With DFT-r2SCAN, we obtain for ZrNbO4 in C2/m a conventional cell volume (24 atoms) of 285.4 Å³. With PET-OMat-S (machine-learned potential), we obtain for CuNi2Nb in P4/mmm, no. 123 a conventional cell volume (Z = 1) of 52.18 Å³. With HISS, we obtain for Ni4CaO8 in R-3m, no. 166 a volume of the unit cell (hexagonal axes, Z = 3) of 457.0 Å³ and a volume per atom of 11.72 Å³. With DFT-HSE06, we obtain for MoTiTa2Si4 in Pmm2, no. 25 a unit cell volume of 121.5 Å³, a number of atoms in the cell of 8 and a volume per atom of 15.18 Å³. With AM05, we obtain for GaZnNO in Pmc21, no. 26 a volume of the conventional unit cell (Z = 2) of 93.30 Å³. Calculations on RuMo2 in P4/mmm, no. 123 with DFT-r2SCAN yield a unit-cell volume of 90.43 Å³ and a number of formula units Z of 2. With DFT-PBEsol, we obtain for AgW3 in Immm, no. 71 a unit-cell volume (8 atoms) of 127.5 Å³ and a volume per atom of 15.94 Å³. With rev-vdW-DF2, we obtain for alpha-tungsten(VI) chloride a volume of the conventional unit cell (hexagonal axes, 21 atoms) of 522.3 Å³ and a volume per atom of 24.87 Å³. With PET-MAD-S 1.6 (machine-learned potential), we obtain for LaCN2F in P21/m a unit cell volume of 135.3 Å³ and a number of formula units Z of 2. Calculations on Al3In3Zr2 in P-4m2, no. 115 with PET-OMAD-S (machine-learned potential) yield a unit cell volume of 154.4 Å³ and a number of atoms in the cell of 8. With DFT-r2SCAN, we obtain for Ti2NiRu in P4/mmm a volume of the conventional unit cell of 55.92 Å³ and a number of atoms in the cell of 4. With DFT-r2SCAN, we obtain for SrCaY2O5 in Cmcm a unit cell volume (Z = 4) of 531.0 Å³. With DFT-r2SCAN, we obtain for Er4Ni3Si in Pmm2 a cell volume V (Z = 1) of 158.2 Å³. With CHGNet 0.3.0+D3(BJ) (machine-learned potential), we obtain for germanium(IV) oxide in P21/c, no. 14 a unit-cell volume of 1220 Å³ and a number of formula units Z of 24. With PET-OMAD-S (machine-learned potential), we obtain for GaScLa2C in P4/mmm, no. 123 a volume of the unit cell (Z = 1) of 120.0 Å³. Calculations on Cu2Sr in I41/amd, no. 141 with DFT-r2SCAN yield a conventional cell volume (12 atoms) of 264.0 Å³ and a volume per atom of 22.00 Å³.